Calculated properties

formula & space group & method & result \\
\hline
monoclinic Li4Hg2O3 & C2/m, No. 12 & r²SCAN & volume of the unit cell 239.0 Å³; number of formula units Z 2; volume per atom 13.28 Å³ \\
tetragonal ScZrRuGa & P4mm, No. 99 & r²SCAN+SOC & conventional cell volume (4 atoms) 71.11 Å³; volume per atom 17.78 Å³ \\
monoclinic Ni7Zn3 & C2/m, No. 12 & SevenNet-0 (machine-learned potential) & cell volume 229.9 Å³; number of formula units Z 2 \\
rhombohedral Cu3GaO3 & R32, No. 155 & MACE-MPA-0 (machine-learned potential) & cell volume V (hexagonal axes) 251.2 Å³; number of formula units Z 3 \\